Simulation summary

Calculations on AgCrIO<sub>6</sub> (space group P-31c) with r²SCAN yield a main component V<sub>zz</sub> of the EFG tensor at I of 5.14 ×10²¹ V/m², a (V<sub>xx</sub> − V<sub>yy</sub>)/V<sub>zz</sub> at the I site of 0.04, a magnitude of the I quadrupole coupling constant of 85.5 MHz, a maximum iodine nuclear quadrupole resonance (NQR) frequency of 25.6 MHz, a main component V<sub>zz</sub> of the EFG tensor at O of 12.8 ×10²¹ V/m² and a (V<sub>xx</sub> − V<sub>yy</sub>)/V<sub>zz</sub> at the O site of 0.57.
With r²SCAN, we obtain for MgAgAl<sub>2</sub> (space group Cmcm) a main component V<sub>zz</sub> of the EFG tensor at Mg of 1.47 ×10²¹ V/m², a (V<sub>xx</sub> − V<sub>yy</sub>)/V<sub>zz</sub> at the Mg site of 0.85, a magnitude of the Mg quadrupole coupling constant of 7.07 MHz, a maximum magnesium nuclear quadrupole resonance (NQR) frequency of 1.92 MHz, a main component V<sub>zz</sub> of the EFG tensor at Ag of -2.79 ×10²¹ V/m² and a (V<sub>xx</sub> − V<sub>yy</sub>)/V<sub>zz</sub> at the Ag site of 0.42.
Calculations on YCuGa2 (space group Cmcm) with r²SCAN yield a main component V<sub>zz</sub> of the EFG tensor at Y of -0.56 ×10²¹ V/m², a (V<sub>xx</sub> − V<sub>yy</sub>)/V<sub>zz</sub> at the Y site of 0.10, a main component V<sub>zz</sub> of the EFG tensor at Cu of 1.22 ×10²¹ V/m², a (V<sub>xx</sub> − V<sub>yy</sub>)/V<sub>zz</sub> at the Cu site of 0.66, a magnitude of the Cu quadrupole coupling constant of 6.51 MHz and a maximum copper nuclear quadrupole resonance (NQR) frequency of 3.49 MHz.
Calculations on K<sub>2</sub>MgSnCl<sub>6</sub> (space group P2<sub>1</sub>/c) with r2SCAN+rVV10 yield a main component V<sub>zz</sub> of the EFG tensor at K of -0.83 ×10²¹ V/m², a (V<sub>xx</sub> − V<sub>yy</sub>)/V<sub>zz</sub> at the K site of 0.21, a magnitude of the K quadrupole coupling constant of 1.21 MHz, a maximum potassium nuclear quadrupole resonance (NQR) frequency of 0.612 MHz, a main component V<sub>zz</sub> of the EFG tensor at Mg of 0.178 ×10²¹ V/m² and a (V<sub>xx</sub> − V<sub>yy</sub>)/V<sub>zz</sub> at the Mg site of 0.90.
Calculations on Hg<sub>3</sub>O(AsO<sub>4</sub>) (space group P2<sub>1</sub>/c) with r²SCAN yield a main component V<sub>zz</sub> of the EFG tensor at As of 5.78 ×10²¹ V/m², a (V<sub>xx</sub> − V<sub>yy</sub>)/V<sub>zz</sub> at the As site of 0.86, a magnitude of the As quadrupole coupling constant of 43.4 MHz and a maximum arsenic nuclear quadrupole resonance (NQR) frequency of 24.2 MHz.
Calculations on ScNb<sub>5</sub> (space group Cmmm) with r²SCAN yield a main component V<sub>zz</sub> of the EFG tensor at Sc of 1.25 ×10²¹ V/m², a (V<sub>xx</sub> − V<sub>yy</sub>)/V<sub>zz</sub> at the Sc site of 0.44, a magnitude of the Sc quadrupole coupling constant of 6.64 MHz and a maximum scandium nuclear quadrupole resonance (NQR) frequency of 1.39 MHz.
Calculations on BiIrCl<sub>6</sub> (space group C2) with r2SCAN+rVV10 yield a main component V<sub>zz</sub> of the EFG tensor at Bi of 17.8 ×10²¹ V/m², a (V<sub>xx</sub> − V<sub>yy</sub>)/V<sub>zz</sub> at the Bi site of 0.20, a magnitude of the Bi quadrupole coupling constant of 182 MHz and a maximum bismuth nuclear quadrupole resonance (NQR) frequency of 30.2 MHz.
With r2SCAN+rVV10, we obtain for CdSnSbAs (space group R3m) a main component V<sub>zz</sub> of the EFG tensor at Cd of 14.3 ×10²¹ V/m², a (V<sub>xx</sub> − V<sub>yy</sub>)/V<sub>zz</sub> at the Cd site of 0.00, a main component V<sub>zz</sub> of the EFG tensor at Sn of -9.38 ×10²¹ V/m², a (V<sub>xx</sub> − V<sub>yy</sub>)/V<sub>zz</sub> at the Sn site of 0.00, a main component V<sub>zz</sub> of the EFG tensor at Sb of -15.8 ×10²¹ V/m² and a (V<sub>xx</sub> − V<sub>yy</sub>)/V<sub>zz</sub> at the Sb site of 0.00.
With r²SCAN, we obtain for ordered CaAuIn<sub>0.5</sub>Al<sub>1.5</sub> (space group Cm) a main component V<sub>zz</sub> of the EFG tensor at In of -4.65 ×10²¹ V/m², a (V<sub>xx</sub> − V<sub>yy</sub>)/V<sub>zz</sub> at the In site of 0.60, a magnitude of the In quadrupole coupling constant of 86.7 MHz and a maximum indium nuclear quadrupole resonance (NQR) frequency of 14.0 MHz.
With r²SCAN, we obtain for Zr<sub>3</sub>Cr<sub>2</sub>Ga<sub>6</sub> (space group Pmmn) a main component V<sub>zz</sub> of the EFG tensor at Cr of 3.14 ×10²¹ V/m², a (V<sub>xx</sub> − V<sub>yy</sub>)/V<sub>zz</sub> at the Cr site of 0.24, a magnitude of the Cr quadrupole coupling constant of 11.4 MHz and a maximum chromium nuclear quadrupole resonance (NQR) frequency of 5.74 MHz.
Calculations on tetragonal thulium iron germanide TmFe4Ge2 (space group #136) with r²SCAN yield a main component V<sub>zz</sub> of the EFG tensor at Fe of -0.71 ×10²¹ V/m², a (V<sub>xx</sub> − V<sub>yy</sub>)/V<sub>zz</sub> at the Fe site of 0.98, a main component V<sub>zz</sub> of the EFG tensor at Ge of -1.82 ×10²¹ V/m², a (V<sub>xx</sub> − V<sub>yy</sub>)/V<sub>zz</sub> at the Ge site of 0.22, a magnitude of the Ge quadrupole coupling constant of 8.61 MHz and a maximum germanium nuclear quadrupole resonance (NQR) frequency of 1.43 MHz.
With r²SCAN, we obtain for Y3P2S (space group Immm) a main component V<sub>zz</sub> of the EFG tensor at P of -0.32 ×10²¹ V/m², a (V<sub>xx</sub> − V<sub>yy</sub>)/V<sub>zz</sub> at the P site of 0.99, a main component V<sub>zz</sub> of the EFG tensor at S of 0.69 ×10²¹ V/m², a (V<sub>xx</sub> − V<sub>yy</sub>)/V<sub>zz</sub> at the S site of 0.87, a magnitude of the S quadrupole coupling constant of 1.15 MHz and a maximum sulfur nuclear quadrupole resonance (NQR) frequency of 0.646 MHz.
Calculations on ErBe<sub>13</sub> (space group Fm-3c) with r²SCAN yield a main component V<sub>zz</sub> of the EFG tensor at Er of 0.00 ×10²¹ V/m².
Calculations on Ag<sub>4</sub>RhF<sub>7</sub> (space group C2/m) with r²SCAN yield a main component V<sub>zz</sub> of the EFG tensor at Rh of 12.2 ×10²¹ V/m² and a (V<sub>xx</sub> − V<sub>yy</sub>)/V<sub>zz</sub> at the Rh site of 0.11.
With r²SCAN, we obtain for LaBi<sub>5</sub>O<sub>9</sub> (space group Cm) a main component V<sub>zz</sub> of the EFG tensor at La of 6.20 ×10²¹ V/m², a (V<sub>xx</sub> − V<sub>yy</sub>)/V<sub>zz</sub> at the La site of 0.20, a magnitude of the La quadrupole coupling constant of 30.9 MHz and a maximum lanthanum nuclear quadrupole resonance (NQR) frequency of 6.59 MHz.
With r²SCAN, we obtain for BiPaO<sub>4</sub> (space group I4<sub>1</sub>/amd) a main component V<sub>zz</sub> of the EFG tensor at O of -0.65 ×10²¹ V/m², a (V<sub>xx</sub> − V<sub>yy</sub>)/V<sub>zz</sub> at the O site of 0.40, a magnitude of the O quadrupole coupling constant of 0.405 MHz and a maximum oxygen nuclear quadrupole resonance (NQR) frequency of 0.118 MHz.